Calculated properties

1. non-crystalline Ta–La–O (25.1 at.% Ta, 4.8 at.% La and 70.1 at.% O): r2SCAN+rVV10 (remark: a learned potential made the glass; this method failed its lab check; its conductivities tend to be low) κ_AF at 600 K 0.759 W m⁻¹ K⁻¹
2. non-crystalline SiTe (atomic ratio Si:Te = 44:56): r2SCAN+rVV10 (remark: a learned potential made the glass; this method failed its lab check; its conductivities tend to be low) κ_AF at 100 K 0.112 W m⁻¹ K⁻¹, κ_AF at 150 K 0.120 W m⁻¹ K⁻¹, κ_AF at 200 K 0.124 W m⁻¹ K⁻¹, κ_AF at 250 K 0.127 W m⁻¹ K⁻¹, κ_AF at 400 K 0.130 W m⁻¹ K⁻¹, κ_AF at 500 K 0.131 W m⁻¹ K⁻¹
3. non-crystalline Ta–Si–Zr–Y–O (12.1 at.% Ta, 9.6 at.% Si, 7 at.% Zr, 3.2 at.% Y and 68.2 at.% O): r2SCAN+rVV10 (remark: a learned potential made the glass; this method failed its lab check; its conductivities tend to be low) κ_AF at 600 K 0.819 W m⁻¹ K⁻¹
4. non-crystalline Al–Hf–O–N (23.6 at.% Al, 18.5 at.% Hf, 29 at.% O and 29 at.% N): r2SCAN+rVV10 (remark: a learned potential made the glass; this method failed its lab check; its conductivities tend to be low) κ_AF at 100 K 0.335 W m⁻¹ K⁻¹, κ_AF at 150 K 0.491 W m⁻¹ K⁻¹, κ_AF at 200 K 0.619 W m⁻¹ K⁻¹, κ_AF at 250 K 0.719 W m⁻¹ K⁻¹, κ_AF at 400 K 0.894 W m⁻¹ K⁻¹, κ_AF at 500 K 0.952 W m⁻¹ K⁻¹
5. non-crystalline Hf–Al–Si–O (25.4 at.% Hf, 5.8 at.% Al, 3.1 at.% Si and 65.7 at.% O): r2SCAN+rVV10 (remark: a learned potential made the glass; this method failed its lab check; its conductivities tend to be low) κ_AF at 100 K 0.373 W m⁻¹ K⁻¹, κ_AF at 150 K 0.530 W m⁻¹ K⁻¹, κ_AF at 200 K 0.653 W m⁻¹ K⁻¹, κ_AF at 250 K 0.746 W m⁻¹ K⁻¹, κ_AF at 400 K 0.899 W m⁻¹ K⁻¹, κ_AF at 500 K 0.948 W m⁻¹ K⁻¹
6. non-crystalline Al–Y–O (25.6 at.% Al, 14.4 at.% Y and 60 at.% O): r2SCAN+rVV10 (remark: a learned potential made the glass; this method failed its lab check; its conductivities tend to be low) κ_AF at 600 K 1.23 W m⁻¹ K⁻¹
7. non-crystalline GeSe (atomic ratio Ge:Se = 39:61): r2SCAN+rVV10 (remark: a learned potential made the glass; this method failed its lab check; its conductivities tend to be low) κ_AF at 100 K 0.155 W m⁻¹ K⁻¹, κ_AF at 150 K 0.167 W m⁻¹ K⁻¹, κ_AF at 200 K 0.172 W m⁻¹ K⁻¹, κ_AF at 250 K 0.175 W m⁻¹ K⁻¹, κ_AF at 400 K 0.178 W m⁻¹ K⁻¹, κ_AF at 500 K 0.179 W m⁻¹ K⁻¹
8. amorphous Si70Mg30 oxynitride with 31% N: r2SCAN+rVV10 (remark: a learned potential made the glass; this method failed its lab check; its conductivities tend to be low) κ_AF at 100 K 0.487 W m⁻¹ K⁻¹, κ_AF at 150 K 0.729 W m⁻¹ K⁻¹, κ_AF at 200 K 0.901 W m⁻¹ K⁻¹, κ_AF at 250 K 1.02 W m⁻¹ K⁻¹, κ_AF at 400 K 1.24 W m⁻¹ K⁻¹, κ_AF at 500 K 1.31 W m⁻¹ K⁻¹